First-principles data

* ScPdGa (space group Pnma), neutral Ga vacancy, Ga-rich: DFT (r2SCAN) formation enthalpy 2.1 eV